Computed values

With PET-OMAD-S (machine-learned potential), we obtain for the hafnium niobium nitride HfNbN2 (space group P4/mmm, no. 123) a cell volume V (4 atoms) of 43.68 Å³. Calculations on chalcopyrite ZnSiSb2 with r²SCAN yield a conventional cell volume of 438.6 Å³ and a number of formula units Z of 4. Calculations on the chromium tantalum oxide Cr2Ta2O11 (space group R-3m, no. 166) with r2SCAN+rVV10 yield a cell volume V (hexagonal axes) of 629.5 Å³ and a number of atoms in the cell of 45. With GGA-PBEsol, we obtain for the lead titanium sulfide PbTiS3 (space group Pm-3m, no. 221) a unit-cell volume (Z = 1) of 103.9 Å³. With r2SCAN+U, we obtain for the aluminum tungsten oxide AlWO4 (space group C2/m, no. 12) a volume of the unit cell of 237.8 Å³ and a number of formula units Z of 4. Calculations on Ga2Al2Te5Se (space group P1, no. 1) with HSE yield a volume of the unit cell of 316.1 Å³ and a number of formula units Z of 1. With vdW-DF3-opt2, we obtain for IrPt5 intermetallic (space group P4/mmm, no. 123) a unit-cell volume (6 atoms) of 90.92 Å³. With r²SCAN, we obtain for the copper indium antimonide CuInSb (space group P4/nmm, no. 129) a cell volume V of 133.0 Å³, a number of formula units Z of 2 and a volume per atom of 22.17 Å³. With GGA-PBEsol, we obtain for ordered Cd0.5Hg0.5Te (space group R3m, no. 160) a cell volume (hexagonal axes) of 826.3 Å³ and a number of atoms in the cell of 24. With HSE, we obtain for RbCd2BO3BrCl (space group R3, no. 146) a volume of the conventional unit cell (hexagonal axes, 27 atoms) of 725.6 Å³. Calculations on Ga4SeS3 (space group P-3m1) with HSE yield a cell volume (16 atoms) of 414.2 Å³ and a volume per atom of 25.89 Å³. Calculations on Sr2Mg3Ga5 intermetallic (space group C222, no. 21) with r²SCAN yield a cell volume V (20 atoms) of 459.4 Å³.